{"formula": "cubic NaTlCu12Al16Th2O48", "sg": "#196", "xc": "r2SCAN meta-GGA", "volume of the conventional unit cell (Z = 4) [Å³]": 2915}
{"formula": "CaAuSF", "sg": "Cmme", "xc": "r2SCAN meta-GGA", "volume of the conventional unit cell (Z = 4) [Å³]": 284.8}
{"formula": "K2CrO4", "sg": "Pnma", "xc": "BEEF-vdW", "volume of the conventional unit cell [Å³]": 508.8, "number of atoms in the cell": 28}
{"formula": "trigonal InAl2Bi3", "sg": "#156", "xc": "r2SCAN meta-GGA", "volume of the conventional unit cell (Z = 1) [Å³]": 207.3, "volume per atom [Å³]": 34.55}
{"formula": "cubic MnCr3Pt12", "sg": "#229", "xc": "r2SCAN meta-GGA", "volume of the conventional unit cell (Z = 2) [Å³]": 474.1}
{"formula": "hexagonal Ti6Si2C", "sg": "#189", "xc": "HSE12s", "volume of the conventional unit cell (9 atoms) [Å³]": 124.5}
{"formula": "cubic Ta7C8", "sg": "#225", "xc": "r2SCAN meta-GGA", "volume of the conventional unit cell (60 atoms) [Å³]": 699.0, "volume per atom [Å³]": 11.65}
{"formula": "ZrNiGe half-Heusler", "xc": "MACE-MPA-0+D3(BJ) (machine-learned potential)", "volume of the conventional unit cell (12 atoms) [Å³]": 199.2}
{"formula": "CaDyScO4", "sg": "Pnma", "xc": "r2SCAN meta-GGA", "volume of the conventional unit cell (Z = 4) [Å³]": 355.0, "volume per atom [Å³]": 12.68}
{"formula": "Be4CdTe5", "sg": "P3m1", "xc": "r2SCAN meta-GGA", "volume of the conventional unit cell [Å³]": 499.4, "number of formula units Z": 2}
{"formula": "α-RbYW2O8", "xc": "HSE06 hybrid DFT", "volume of the conventional unit cell (Z = 4) [Å³]": 644.2}
{"formula": "Hf2Ag", "sg": "I4/mmm", "xc": "GGA-PBEsol", "remark": "doubtful", "volume of the conventional unit cell [Å³]": 119.7, "number of atoms in the cell": 6, "volume per atom [Å³]": 19.95}
{"formula": "hexagonal Mg3ZnGa3Ge2", "sg": "#189", "xc": "r2SCAN meta-GGA", "volume of the conventional unit cell (Z = 1) [Å³]": 163.0, "volume per atom [Å³]": 18.11}
{"formula": "trigonal ThAl2Ge2", "sg": "#164", "xc": "r2SCAN meta-GGA", "volume of the conventional unit cell [Å³]": 108.9, "number of formula units Z": 1}
{"formula": "orthorhombic LaPt", "sg": "#63", "xc": "RPBE", "volume of the conventional unit cell [Å³]": 210.2, "number of formula units Z": 4, "volume per atom [Å³]": 26.27}
{"formula": "cubic perovskite SrTaO3", "sg": "Pm-3m", "xc": "r2SCAN meta-GGA", "volume of the conventional unit cell [Å³]": 65.50, "number of atoms in the cell": 5}